Computed values

Compound	Symmetry	System	Functional	Remark	Result
baddeleyite (ZrO2)	-	Ca on the Zr site complexed with Al on the Zr site (Ca_Zr–Al_Zr)	r2SCAN meta-GGA	the host may rearrange around Al_Zr–Ca_Zr(+1); a lower state of Al_Zr–Ca_Zr(+1) may be missing; the host may rearrange around Al_Zr–Ca_Zr(0)	(+1/0) charge transition level above the VBM -0.31 eV
β-Si3N4	-	P on the Si site complexed with Mg on the Si site (P_Si–Mg_Si)	r2SCAN meta-GGA	-	relative energy of the most stable configuration found at 3.89 Å separation (q = -1, closest pair set to zero) 0.66 eV
Hf5Si3N	P63/mcm, no. 193	-	r2SCAN meta-GGA	-	ε2^inter(0.5 eV) 46; ε2^inter(0.75 eV) 34; ε2^inter(1 eV) 27; ε2^inter(1.25 eV) 21; ε2^inter(1.5 eV) 18; ε2^inter(2 eV) 18
CsLiZn2H6	C2/c, no. 15	-	r2SCAN meta-GGA	-	mean Bader basin volume V_Bader of Cs 41.4 Å^3; mean Bader basin volume V_Bader of Li 3.7 Å^3; mean Bader basin volume V_Bader of Zn 18.5 Å^3; mean Bader basin volume V_Bader of H 13.0 Å^3
layered Li2Ti3O7	-	holes	r2SCAN+SOC	The holes are so heavy that they may hop rather than move in bands, which the calculation assumes	300 K Seebeck coefficient when doped to 1e+18 carriers per cubic centimeter 769 μV/K; 300 K Seebeck coefficient when doped to 1e+19 carriers per cubic centimeter 570 μV/K; 300 K Seebeck coefficient when doped to 1e+20 carriers per cubic centimeter 373 μV/K; 300 K Seebeck coefficient when doped to 1e+21 carriers per cubic centimeter 182 μV/K
TiTe5	Cm	-	r2SCAN+rVV10	-	cell volume per atom 30.8 A^3/atom
C10H9N3O4	P-1, no. 2	-	r2SCAN+rVV10 shifted to the HSE06 gap	-	RI (long-wavelength limit) 1.90; high-frequency relative permittivity 3.63; n(589 nm) 2.02; long-wavelength birefringence 0.605; birefringence (λ = 589 nm) 0.779; Abbe number 8.0
La2Rh4InGe3	P-4m2, no. 115	-	r2SCAN meta-GGA	-	partial DOS of Ge 4p states at EF per eV and Ge atom 0.48
Ta2FeNiSn2	I-42d, no. 122	-	r2SCAN meta-GGA	-	K/G 1.90; longitudinal speed of sound 5.12 km s⁻¹; shear wave velocity 2.85 km s⁻¹; Debye sound velocity vD 3.17 km s⁻¹; ΘD 364 K; glass limit of κ_lat 0.89 W/m·K
MoCu2	I4/mmm, no. 139	-	HSEsol	-	C13 167.4 GPa; C33 232.7 GPa; C44 119.0 GPa; νH 0.343; speed of sound (longitudinal, polycrystalline) 5.475 km s⁻¹; aggregate shear-wave velocity VS 2.679 km s⁻¹
MgCo2Sn2	Pmmn, no. 59	-	r2SCAN meta-GGA	-	44 component of the elastic stiffness tensor in Voigt notation 60.5 GPa; 55 component of the elastic stiffness tensor in Voigt notation 59.0 GPa; 66 component of the elastic stiffness tensor in Voigt notation 46.7 GPa
skutterudite CeFe4P12	-	-	r2SCAN meta-GGA	-	rms vibrational amplitude of cerium along a single axis at T = 298 K 0.073 Å; rms vibrational amplitude of iron along a single axis at T = 298 K 0.048 Å; rms vibrational amplitude of phosphorus along a single axis at T = 298 K 0.058 Å